Simulation summary

SevenNet-l3i5 (machine-learned potential) predicts that monoclinic Sr2Cu2TiSe5 (C2/m, #12) has a volume of the conventional unit cell of 471.2 Å³ and a number of formula units Z of 2.